Simulation summary

Calculations on LiTl$_{2}$AgTe$_{4}$ (I-4) with r2SCAN shifted to the HSE06 gap with spin–orbit coupling yield a refractive index at 589 nm (across c) of 3.08 and a refractive index at 589 nm (along c) of 3.07.
With HSE06 with spin–orbit coupling, we obtain for negative charge carriers (e⁻) in BiOS (I4/mmm) a Seebeck coefficient at 600 K (doping 1e+18 per cm³) of -478 μV/K, a Seebeck coefficient at 600 K (doping 1e+19 per cm³) of -283 μV/K and a Seebeck coefficient at 600 K (doping 1e+20 per cm³) of -108 μV/K.
Calculations on La2ScPd3Sn4 (P-4m2) with r2SCAN meta-GGA yield a bulk modulus of 89 GPa.
Calculations on Y4Ga2Ge5 (P2/m) with r2SCAN meta-GGA (remark: metallic, and in good metals electrons carry most of the heat) yield a bulk over shear modulus of 1.42, a longitudinal sound speed of 5.13 km/s, a transverse sound speed of 3.09 km/s, a mean sound speed of 3.42 km/s, a Debye temperature of 368 K and a minimum lattice thermal conductivity of 0.82 W/(m K).
With r2SCAN+rVV10, we obtain for AgCd$_{2}$GaTe$_{4}$ (I-42m) (temp. 300 K) a cubic forces at classical thermal displacements percent of harmonic of 23, a four phonon percent of heat carrying phonons scattering of 26 and a tunnelling percent of conductivity of 4.
Calculations on CsBi(SO4)2 (R-3) with r2SCAN meta-GGA yield a quadrupole coupling size (Bi) of 19.2 MHz, a highest NQR line (Bi) of 3.20 MHz, a field gradient Vzz (S) of -2.95 ×10²¹ V/m², a field gradient's asymmetry (S) of 0.00, a quadrupole coupling size (S) of 4.96 MHz and a highest NQR line (S) of 2.48 MHz.
Calculations on ScIr$_{3}$B (Pm-3m) with r2SCAN meta-GGA yield a nearest neighbours (Ir–B) of 2.06 Å and a nearest neighbours (Sc–Ir) of 2.91 Å.
Calculations on TiV$_{6}$Mo$_{2}$ (C2/m) with r2SCAN meta-GGA yield a field gradient Vzz (Ti) of -1.24 ×10²¹ V/m², a field gradient's asymmetry (Ti) of 0.69, a quadrupole coupling size (Ti) of 7.41 MHz, a highest NQR line (Ti) of 1.51 MHz, a field gradient Vzz (Mo) of 1.79 ×10²¹ V/m² and a field gradient's asymmetry (Mo) of 0.85.
Calculations on ordered Zr$_{0.25}$Ti$_{0.75}$O$_{2}$ (Pm) (uniaxially strained by +2.4% along [010], zero transverse strain) with DD-RSH-CAM yield a computed smallest direct gap of 5.171 eV.
Calculations on a neutral Fe monovacancy in marcasite iron disulfide (Pnnm) (iron-rich environment) with r2SCAN meta-GGA yield a unrelaxed formation energy of 3.23 eV and a change of net moment of 2 μB.
With GGA-PBEsol, we obtain for Lu$_{2}$InGa$_{2}$N$_{5}$ (I4mm) a median energy of the optical transitions of 4.829 eV.
With r2SCAN meta-GGA, we obtain for HfCo$_{6}$Pd$_{8}$ (P-3) (remark: the magnetic order is undecided) a magnetic moment of 0.8 μB per atom.